DFT (r2SCAN) run on AlGa2N3 (Immm) finished: unit cell volume (12 atoms) = 108.4 Å³, volume per atom = 9.034 Å³
DFT (r2SCAN) run on AgGe2NiSr (I-4m2) finished: volume of the unit cell (Z = 2) = 194.9 Å³, volume per atom = 19.49 Å³